BiRuY₃ (P2₁/m) / r²SCAN+rVV10 / net magnetization 0.016 T / spin polarization at the Fermi level 0.0 %
TlNaAs₂O₆ (C2/c) / DFT-r2SCAN / 4p-projected electron count per As site in the occupied bands 1.3 / band center ε_4p − E_VBM of occupied As states -5.47 eV / 2p-projected electron count per O site in the occupied bands 4.9 / band center ε_2p − E_VBM of occupied O states -3.20 eV
V₂Er₂O₇ (Fd3̄m) / r²SCAN+U (remark: 4f levels left out) / energy above the hull (EAH) 37 meV per atom / density ρ 7.43 g/cm^3 / net magnetic moment excluding 4f moments 2 μB per formula unit
KNaGa2Cl8 (R-3) / r²SCAN+rVV10 / energy above the hull (EAH) 4 meV per atom / atomization energy per atom 3.29 eV per atom / density ρ 2.57 g/cm^3
Cd₂BiAgS₄ (Cmmm) / DFT-r2SCAN / density ρ 6.55 g/cm^3 / atomization energy per atom 2.90 eV per atom / total DOS at the Fermi energy 0.061 per eV per atom
NbFeSr₂O₆ (P2₁/c) / r²SCAN+U / magnetic moment 0.00 μ_B/atom
CaHfAs₂O₈ (C2/m) / DFT-r2SCAN / n-type DOS effective mass 1.0 m0 / electron effective density of states (Nc) at 300 K 2.5e+19 cm⁻³ / energy separation to the next conduction band 1.30 eV / effective mass of holes 3.7 m0 / valence band DOS mass 6.6 m0 / effective density of states for holes at T = 300 K 4.2e+20 cm⁻³
PtPdAcO₆ (P3̄1c) / DFT-r2SCAN / partial DOS of Pd 4d states at EF per eV and Pd atom 0.37 / partial DOS of Pt 5d states at EF per eV and Pt atom 1.44 / partial DOS of Ac 6d states at EF per eV and Ac atom 0.071 / partial DOS of Ac 5f states at EF per eV and Ac atom 0.056 / partial DOS of O 2p states at EF per eV and O atom 0.49
GaPt₂Pd₈ (C2/m) / DFT-r2SCAN / elastic constant C11 284 GPa / elastic constant C12 177 GPa / elastic constant C13 132 GPa / elastic constant C22 238 GPa / elastic constant C23 183 GPa / elastic constant C33 285 GPa
Ga₄IrRh₂ (Cmmm) / DFT-r2SCAN / real relative permittivity (n² − k²) at 633 nm 4.5 / imaginary part of the dielectric function at 633 nm 17
Ga₂Rh₄MnV (P4/mmm) / DFT-r2SCAN / real relative permittivity (n² − k²) at 633 nm 11 / imaginary part of the dielectric function at 633 nm 25
Al₂CaSe₂S₂ (Cccm) / DFT-r2SCAN (remark: without LO-TO splitting) / top zone-centre optical mode 487 cm⁻¹
CdLi₂Cs₂F₆ (C2/m) / DFT-r2SCAN / atomic volume 17.3 A^3/atom
clinopyroxene ZnSiO₃ (C2/c), point defect N(O), Wyck. 8f, x/a = 0.14, y/b = 0.47, z/c = 0.47 / r²SCAN with HSE06 band edges / no. of unpaired electrons for defect charge +1 2 / no. of unpaired electrons for defect charge 0 1 / no. of unpaired electrons for defect charge -1 0.00
NiPt₂Co (C2/m) / EAM (force field) / ω_max(Γ) of the simulation cell 245.1 cm⁻¹
Cu₄Tb₃Ge₄ (Immm) / DFT-r2SCAN (remark: metallic, and in good metals electrons carry most of the heat) / B/G ratio 1.46 / compressional wave velocity 4.84 km/s / sound velocity vT (shear mode) 2.90 km/s / average speed of sound 3.21 km/s / Debye temperature 367 K / minimal lattice thermal conductivity (k_min) 0.88 W/(m·K)
SnRhTiLi (F4̄3m) / optPBE-vdW / Hill-averaged Poisson ratio 0.301 / longitudinal sound speed in the polycrystalline material 5.248 km/s / polycrystalline shear wave velocity 2.800 km/s / Debye temperature ΘD from the average sound velocity 371.7 K
AlZn₂Au₄La (R3̄m) / DFT-r2SCAN / ε″ (interband, 0.5 eV) 74 / ε″ (interband, 0.75 eV) 61 / ε″ (interband, 1 eV) 40 / ε″ (interband, 1.25 eV) 32 / ε″ (interband, 1.5 eV) 26 / ε″ (interband, 2 eV) 21
Al₂CuRu (R3m) / DFT-HSE06 / frequency of the lowest Γ-point optical mode (negative values denote imaginary frequencies) 95.71 cm⁻¹
Ru₂I₅Br (Amm2) / r²SCAN+rVV10 / partial DOS of Ru 4d states at EF per eV and Ru atom 0.32 / partial DOS of I 5p states at EF per eV and I atom 0.11 / partial DOS of Br 4p states at EF per eV and Br atom 0.057
AlInZn₂Zr₂ (P6̄m2) / DFT-r2SCAN / unscreened free-carrier plasma energy ħω_p 2.97 eV / minimum unscreened ħω_p over polarizations 2.39 eV / lowest plasmon energy 14.93 eV / opaque-surface solar absorptance α_sol 49 % / VLT (10 nm film) 28 % / spectral extent of optical hyperbolicity 0.00 eV
Bi₄Mg₂YBa₂ (C2/m) / r²SCAN+rVV10 / ε″ (interband, 3 eV) 16 / ε″ (interband, 5 eV) 7.4
Ti₆O₇ (P1̄) / r²SCAN+U / mean Bader effective charge QB of Ti 1.60 e / mean Bader effective charge QB of O -1.37 e
VTaO₅ (P4/n), electron transport / HSE06 + SOC / maximum S²σ/τ at 300 K 11 ×10¹⁰ W/(m K² s) / maximum S²σ/τ at 600 K 26 ×10¹⁰ W/(m K² s) / maximum S²σ/τ at 900 K 40 ×10¹⁰ W/(m K² s)